Computed values

According to r2SCAN meta-GGA, a random substitutional alloy of GaN₀.₉₆₇P₀.₀₃₃ (P6₃mc, no. 186) has an average Ga–N nearest-neighbor distance of 1.95 angstrom and an average Ga–P nearest-neighbor distance of 2.21 angstrom.

At the r2SCAN meta-GGA level, a random substitutional alloy of Ti₀.₂₅Ta₀.₇₅Fe₂ (P6₃/mmc, no. 194) shows an average Ti–Ti nearest-neighbor distance of 2.93 angstrom, an average Ti–Ta nearest-neighbor distance of 2.97 angstrom, an average Ti–Fe nearest-neighbor distance of 2.84 angstrom, an average Ta–Ta nearest-neighbor distance of 2.97 angstrom and an average Ta–Fe nearest-neighbor distance of 2.84 angstrom.

According to r2SCAN+rVV10, a random substitutional alloy of Hf₀.₂₃₃Zr₀.₇₆₇S₃ (P2₁/m, no. 11) has an average Hf–S nearest-neighbor distance of 2.62 angstrom and an average Zr–S nearest-neighbor distance of 2.64 angstrom.

According to r2SCAN meta-GGA, a random substitutional alloy of Mn₀.₂₃₃Ga₀.₇₆₇Ni (Pm3̄m, no. 221) has an average Mn–Ni nearest-neighbor distance of 2.54 angstrom and an average Ga–Ni nearest-neighbor distance of 2.49 angstrom.

According to r2SCAN meta-GGA, a random alloy of Nb3Te0.25Sn0.75 (Pm-3n) has an average Nb–Te nearest-neighbor distance of 2.95 angstrom and an average Nb–Sn nearest-neighbor distance of 2.96 angstrom.

At the r2SCAN meta-GGA level, a random substitutional alloy of Li₀.₇₅Ag₀.₂₅TaO₃ (R3c, no. 161) shows an average Li–O nearest-neighbor distance of 2.21 angstrom and an average Ag–O nearest-neighbor distance of 2.50 angstrom.

At the r2SCAN+rVV10 level, a random substitutional alloy of InAlP (In fraction 0.892) (F4̄3m, no. 216) shows an average In–P nearest-neighbor distance of 2.55 angstrom and an average Al–P nearest-neighbor distance of 2.39 angstrom.

At the r2SCAN+rVV10 level, a random substitutional alloy of CdMgSe (Cd fraction 0.5) (P6₃mc, no. 186) shows an average Cd–Se nearest-neighbor distance of 2.64 angstrom and an average Mg–Se nearest-neighbor distance of 2.57 angstrom.

At the r2SCAN meta-GGA level, a random alloy of Mg0.233Y0.767S (Fm-3m) shows an average Mg–S nearest-neighbor distance of 2.65 angstrom and an average Y–S nearest-neighbor distance of 2.76 angstrom.

At the r2SCAN+rVV10 level, a random alloy of CdGeAs0.75P1.25 (I-42d) shows an average Cd–As nearest-neighbor distance of 2.63 angstrom, an average Cd–P nearest-neighbor distance of 2.56 angstrom, an average Ge–As nearest-neighbor distance of 2.42 angstrom and an average Ge–P nearest-neighbor distance of 2.34 angstrom.

According to r2SCAN meta-GGA, a random substitutional alloy of Nb₃Te₀.₇₅Sn₀.₂₅ (Pm3̄n, no. 223) has an average Nb–Te nearest-neighbor distance of 2.95 angstrom and an average Nb–Sn nearest-neighbor distance of 2.95 angstrom.

According to r2SCAN+rVV10, a random substitutional alloy of GaTeSe (Se fraction 0.25) (P6₃/mmc, no. 194) has an average Ga–Te nearest-neighbor distance of 2.66 angstrom and an average Ga–Se nearest-neighbor distance of 2.49 angstrom.

According to r2SCAN meta-GGA, a random substitutional alloy of Sn₀.₅Ge₀.₅O₂ (P4₂/mnm, no. 136) has an average Sn–O nearest-neighbor distance of 2.04 angstrom and an average Ge–O nearest-neighbor distance of 1.92 angstrom.

At the r2SCAN meta-GGA level, a random substitutional alloy of Ti₃Al₀.₇₅Si₀.₂₅C₂ (P6₃/mmc, no. 194) shows an average Ti–Al nearest-neighbor distance of 2.85 angstrom, an average Ti–Si nearest-neighbor distance of 2.81 angstrom, an average Al–Al nearest-neighbor distance of 3.06 angstrom, an average Al–Si nearest-neighbor distance of 3.07 angstrom and an average Si–Si nearest-neighbor distance of 3.21 angstrom.

According to r2SCAN meta-GGA, a random alloy of Gd0.333Y2.667GaO6 (Cmc21) has an average Gd–O nearest-neighbor distance of 2.38 angstrom and an average Y–O nearest-neighbor distance of 2.35 angstrom.

According to r2SCAN meta-GGA, a random alloy of ZnS0.967O0.033 (P63mc) has an average Zn–S nearest-neighbor distance of 2.33 angstrom and an average Zn–O nearest-neighbor distance of 2.04 angstrom.